Computed values

crystal & symmetry & theory & result \\
\hline
BaSr$_{5}$S$_{2}$Se$_{4}$ & Cm & DFT-PBEsol & unit-cell volume 708.8 Å³; number of formula units Z 2 \\
Rb$_{2}$NaTaS$_{4}$ & Fddd & DFT (r2SCAN) & unit-cell volume 2099 Å³; number of formula units Z 8 \\
BaI$_{2}$O$_{6}$ & C2/c & DFT-PBE & unit-cell volume (36 atoms) 712.4 Å³ \\
Cs2AgBi & Cmme & HSEsol & unit-cell volume (Z = 4) 701.1 Å³; volume per atom 43.82 Å³ \\
NaLi$_{3}$I$_{4}$ & Pca2$_{1}$ & DFT (r2SCAN) & unit-cell volume 1130 Å³; number of formula units Z 4; volume per atom 35.31 Å³ \\
GeHf5N8 & I-4 & PW91 & unit-cell volume (28 atoms) 371.1 Å³ \\
AuAlSnSe$_{4}$ & I$\bar{4}$ & DFT (LDA) & unit-cell volume 350.3 Å³; number of formula units Z 2 \\
CdZn2Se3 & P3m1 & WC & unit-cell volume (Z = 1) 145.2 Å³; volume per atom 24.20 Å³ \\